## intermetallic PdPt$_{3}$ (#221)
PET-OMAD-S (machine-learned potential) results
heat of formation: -0.04 eV/atom

## BaMg2TeO6 (P-31c)
DFT-r2SCAN results
heat of formation: -2.36 eV/atom